Task: estimate the r2SCAN meta-GGA result for Ca2IrIn8 [P4/mmm].
Answer: energy above hull 14 meV/atom, cohesive energy 3.19 eV/atom, states at Fermi level 0.37 per eV per atom, unenhanced Sommerfeld coefficient 9.5 mJ/(mol K²), density 7.44 g/cm³ and formation energy with spin-orbit coupling -0.415 eV/atom

Q: What does r2SCAN meta-GGA give for LaRhZn₂ [Pmmn]?
A: The energy above hull is 90 meV/atom, the cohesive energy is 3.62 eV/atom, the states at Fermi level is 0.41 per eV per atom, the unenhanced Sommerfeld coefficient is 3.84 mJ/(mol K²) and the density is 7.99 g/cm³.

Task: estimate the r²SCAN+U result for LiAc2MnO6 [Fm-3m].
Answer: energy above hull 48 meV/atom, states at Fermi level 0.62 per eV per atom, unenhanced Sommerfeld coefficient 14.6 mJ/(mol K²), density 8.53 g/cm³ and formation energy with spin-orbit coupling -2.856 eV/atom

Task: estimate the r2SCAN meta-GGA result for Mg₁₄CrZn [P6̄m2].
Answer: energy above hull 50 meV/atom, cohesive energy 1.77 eV/atom, states at Fermi level 0.36 per eV per atom, unenhanced Sommerfeld coefficient 13.8 mJ/(mol K²) and density 2.22 g/cm³

Q: What does r2SCAN meta-GGA give for YCoGa [C2/m]?
A: The energy above hull is 94 meV/atom, the cohesive energy is 4.31 eV/atom, the states at Fermi level is 0.59 per eV per atom, the unenhanced Sommerfeld coefficient is 4.20 mJ/(mol K²) and the density is 6.41 g/cm³.

Task: estimate the r2SCAN meta-GGA result for Pt₃Cd₂Ga [R3̄m].
Answer: energy above hull 0.0 meV/atom, cohesive energy 4.18 eV/atom, states at Fermi level 0.23 per eV per atom, unenhanced Sommerfeld coefficient 3.24 mJ/(mol K²), density 14.23 g/cm³ and formation energy with spin-orbit coupling -0.477 eV/atom

Q: What does r2SCAN meta-GGA give for ordered CaGe₀.₅Si₀.₅ [Amm2]?
A: The energy above hull is 6 meV/atom, the cohesive energy is 3.86 eV/atom, the states at Fermi level is 0.35 per eV per atom, the unenhanced Sommerfeld coefficient is 1.66 mJ/(mol K²) and the density is 3.11 g/cm³.

Task: estimate the r2SCAN meta-GGA result for Sr₅AuP [P2₁/m].
Answer: energy above hull 42 meV/atom, cohesive energy 2.93 eV/atom, states at Fermi level 0.44 per eV per atom, unenhanced Sommerfeld coefficient 7.21 mJ/(mol K²), density 3.73 g/cm³ and formation energy with spin-orbit coupling -0.673 eV/atom

Task: estimate the r2SCAN meta-GGA result for V₃Rh₄Zn [Pmma].
Answer: energy above hull 57 meV/atom, cohesive energy 5.08 eV/atom, states at Fermi level 0.52 per eV per atom, unenhanced Sommerfeld coefficient 9.84 mJ/(mol K²) and density 9.69 g/cm³

Q: What does r²SCAN+rVV10 give for Pd3Te4 [Fd-3m]?
A: The energy above hull is 41 meV/atom, the cohesive energy is 3.66 eV/atom, the states at Fermi level is 0.60 per eV per atom, the unenhanced Sommerfeld coefficient is 9.94 mJ/(mol K²), the density is 7.86 g/cm³ and the formation energy with spin-orbit coupling is -0.316 eV/atom.

Q: What does r2SCAN meta-GGA give for CaAcMg₂ [Fm3̄m]?
A: The energy above hull is 4 meV/atom, the cohesive energy is 2.36 eV/atom, the states at Fermi level is 0.95 per eV per atom, the unenhanced Sommerfeld coefficient is 9.00 mJ/(mol K²), the density is 3.90 g/cm³ and the formation energy with spin-orbit coupling is -0.106 eV/atom.

Task: estimate the r2SCAN meta-GGA result for FeNiPd4 [C2/m].
Answer: energy above hull 60 meV/atom, cohesive energy 4.36 eV/atom, states at Fermi level 0.77 per eV per atom, unenhanced Sommerfeld coefficient 10.86 mJ/(mol K²) and density 10.71 g/cm³

Task: estimate the r2SCAN meta-GGA result for HfTi₂Ir₃ [P4/mmm].
Answer: energy above hull 48 meV/atom, cohesive energy 7.14 eV/atom, states at Fermi level 0.67 per eV per atom, unenhanced Sommerfeld coefficient 9.42 mJ/(mol K²), density 15.1 g/cm³ and formation energy with spin-orbit coupling -0.946 eV/atom

Task: estimate the r²SCAN+rVV10 result for Tl3YbSe3 [P21/m].
Answer: energy above hull 13 meV/atom, cohesive energy 3.46 eV/atom, states at Fermi level 0.41 per eV per atom, unenhanced Sommerfeld coefficient 6.86 mJ/(mol K²), density 7.91 g/cm³ and formation energy with spin-orbit coupling -0.936 eV/atom

Task: estimate the r²SCAN+rVV10 result for BaLa₂P [R3m].
Answer: energy above hull 85 meV/atom, cohesive energy 4.39 eV/atom, states at Fermi level 1.07 per eV per atom, unenhanced Sommerfeld coefficient 10.12 mJ/(mol K²) and density 4.65 g/cm³

Task: estimate the r2SCAN meta-GGA result for Ba2PtIn [Amm2].
Answer: energy above hull 90 meV/atom, cohesive energy 3.69 eV/atom, states at Fermi level 0.87 per eV per atom, unenhanced Sommerfeld coefficient 8.20 mJ/(mol K²), density 6.88 g/cm³ and formation energy with spin-orbit coupling -0.627 eV/atom

Task: estimate the r2SCAN meta-GGA result for NaCoNbS₃ [P2₁/m].
Answer: energy above hull 31 meV/atom, cohesive energy 4.61 eV/atom, states at Fermi level 0.14 per eV per atom, unenhanced Sommerfeld coefficient 1.92 mJ/(mol K²) and density 4.06 g/cm³

Q: What does r2SCAN meta-GGA give for TiPd5Au6 [Cmmm]?
A: The energy above hull is 48 meV/atom, the cohesive energy is 4.05 eV/atom, the states at Fermi level is 0.45 per eV per atom, the unenhanced Sommerfeld coefficient is 12.6 mJ/(mol K²), the density is 15.12 g/cm³ and the formation energy with spin-orbit coupling is -0.261 eV/atom.

Task: estimate the r2SCAN meta-GGA result for IrPtIn2 [P4/mmm].
Answer: energy above hull 135 meV/atom, cohesive energy 4.72 eV/atom, states at Fermi level 0.23 per eV per atom, unenhanced Sommerfeld coefficient 2.20 mJ/(mol K²), density 14.91 g/cm³ and formation energy with spin-orbit coupling -0.287 eV/atom

Task: estimate the r²SCAN+rVV10 result for Ge4P3 [R-3m].
Answer: energy above hull 120 meV/atom, cohesive energy 3.74 eV/atom, states at Fermi level 0.23 per eV per atom, unenhanced Sommerfeld coefficient 3.78 mJ/(mol K²) and density 5.07 g/cm³

Q: What does r2SCAN meta-GGA give for CoCuGa₂ [P4/mmm]?
A: The energy above hull is 78 meV/atom, the cohesive energy is 3.67 eV/atom, the states at Fermi level is 0.24 per eV per atom, the unenhanced Sommerfeld coefficient is 2.24 mJ/(mol K²) and the density is 8.73 g/cm³.

Q: What does r2SCAN meta-GGA give for Sc₄Ru₂ZnSn [R3̄m]?
A: The energy above hull is 67 meV/atom, the cohesive energy is 4.73 eV/atom, the states at Fermi level is 0.45 per eV per atom, the unenhanced Sommerfeld coefficient is 8.48 mJ/(mol K²), the density is 6.49 g/cm³ and the formation energy with spin-orbit coupling is -0.553 eV/atom.

Q: What does r2SCAN meta-GGA give for ordered Cu₂Sn₀.₅Ge₀.₅ [Cmcm]?
A: The energy above hull is 34 meV/atom, the cohesive energy is 3.75 eV/atom, the states at Fermi level is 0.33 per eV per atom, the unenhanced Sommerfeld coefficient is 2.31 mJ/(mol K²), the density is 8.57 g/cm³ and the formation energy with spin-orbit coupling is 0.035 eV/atom.

Q: What does r2SCAN meta-GGA give for Sr₃Pd₂Cu₂Ge₄ [Immm]?
A: The energy above hull is 32 meV/atom, the cohesive energy is 3.95 eV/atom, the states at Fermi level is 0.49 per eV per atom, the unenhanced Sommerfeld coefficient is 12.8 mJ/(mol K²) and the density is 6.25 g/cm³.

Task: estimate the r2SCAN meta-GGA result for Pd9AuBi2 [P4/mmm].
Answer: energy above hull 5 meV/atom, cohesive energy 3.94 eV/atom, states at Fermi level 0.53 per eV per atom, unenhanced Sommerfeld coefficient 15.0 mJ/(mol K²), density 13.08 g/cm³ and formation energy with spin-orbit coupling -0.162 eV/atom

Task: estimate the r2SCAN meta-GGA result for Hf3Rh4Ag [R-3m].
Answer: energy above hull 22 meV/atom, cohesive energy 6.27 eV/atom, states at Fermi level 0.62 per eV per atom, unenhanced Sommerfeld coefficient 11.68 mJ/(mol K²), density 13.19 g/cm³ and formation energy with spin-orbit coupling -0.813 eV/atom

Q: What does r2SCAN meta-GGA give for Nb₂Fe₃Ni [R3̄m]?
A: The energy above hull is 25 meV/atom, the cohesive energy is 5.32 eV/atom, the states at Fermi level is 1.05 per eV per atom, the unenhanced Sommerfeld coefficient is 14.82 mJ/(mol K²) and the density is 8.58 g/cm³.

Q: What does r2SCAN meta-GGA give for Ag3PbCl2F6 [C2/m]?
A: The energy above hull is 23 meV/atom, the cohesive energy is 3.04 eV/atom, the states at Fermi level is 0.32 per eV per atom, the unenhanced Sommerfeld coefficient is 9.2 mJ/(mol K²), the density is 5.65 g/cm³ and the formation energy with spin-orbit coupling is -1.406 eV/atom.

Task: estimate the r2SCAN meta-GGA result for RhAl₅ [I4/mcm].
Answer: energy above hull 13 meV/atom, cohesive energy 4.36 eV/atom, states at Fermi level 0.29 per eV per atom, unenhanced Sommerfeld coefficient 4.02 mJ/(mol K²) and density 4.00 g/cm³

Task: estimate the r2SCAN meta-GGA result for CaLaPt₂In₄ [Amm2].
Answer: energy above hull 1 meV/atom, cohesive energy 4.23 eV/atom, states at Fermi level 0.49 per eV per atom, unenhanced Sommerfeld coefficient 9.28 mJ/(mol K²), density 9.17 g/cm³ and formation energy with spin-orbit coupling -0.852 eV/atom

Task: estimate the r2SCAN meta-GGA result for PdCuGa₂ [P4/mmm].
Answer: energy above hull 98 meV/atom, cohesive energy 3.71 eV/atom, states at Fermi level 0.27 per eV per atom, unenhanced Sommerfeld coefficient 2.56 mJ/(mol K²) and density 9.21 g/cm³

Task: estimate the r2SCAN meta-GGA result for Ba2Pt3IrO12 [C2/m].
Answer: energy above hull 46 meV/atom, cohesive energy 4.68 eV/atom, states at Fermi level 0.26 per eV per atom, unenhanced Sommerfeld coefficient 11.0 mJ/(mol K²), density 8.40 g/cm³ and formation energy with spin-orbit coupling -1.243 eV/atom